According to r2SCAN+rVV10, Cr(N2H5)2(SO4)2 in P-1 has a quadrupole coupling size (S) of 2.81 MHz and a highest NQR line (S) of 1.47 MHz.
At the r2SCAN level, a dilute Si solute in TbAgPb in P63mc (remark: it replaces Pb) shows a heat of solution at saturation of 0.36 eV and a change of volume of -13.7 Å³ per solute atom.
According to r2SCAN, PtGeBi in P213 has a field gradient Vzz (Ge) of 5.71 ×10²¹ V/m², a field gradient's asymmetry (Ge) of 0.00, a quadrupole coupling size (Ge) of 27.1 MHz, a highest NQR line (Ge) of 4.51 MHz, a field gradient Vzz (Bi) of 4.47 ×10²¹ V/m² and a field gradient's asymmetry (Bi) of 0.00.
According to r2SCAN+rVV10 shifted to the HSE06 gap, K2PbCl4F2 in C2/m has an onset of direct absorption at 1 per μm of 3.57 eV, a calculated onset above band gap of 0.57 eV, an onset of direct absorption at 10 per μm of 3.90 eV, a direct absorption at 589 nm of 0.00 per μm and an efficiency of an ideal solar cell 0.5 μm thick by direct absorption of 1.0 %.
At the r2SCAN level, Sr2AlO3F in P4/nmm shows an electronic permittivity of 3.09, an ionic permittivity of 8.51, a refractive index of 1.76, a birefringence of 0.013, a reflectance below the gap of 0.075 and an electronic polarisability of 8.98 Å³ per formula unit.
At the r2SCAN level, Ti2GaAl5 in Pbam shows a plasma frequency of 5.12 eV, a rms Fermi velocity of 5.42 ×10⁵ m/s, a resistivity times mean free path of 11.3 ×10⁻¹⁶ Ω m², a lowest plasma frequency of 4.77 eV, a highest plasma frequency of 5.37 eV and a resistivity times mean free path along best axis of 10.9 ×10⁻¹⁶ Ω m².
According to r2SCAN with HSE06 band edges, an Al antisite on the In site (Al_In) in In3AlO6 in R-3 (remark: further charges may be stable) has an emission width at 300 K (electron capture at charge +1) of 0.66 eV.
At the PBEsol level, MgCdInBi in Pmmm (uniaxial strain ∥ [001]: -1.6%) shows a lowest optical phonon at the zone centre (negative if imaginary) of 12.58 cm⁻¹.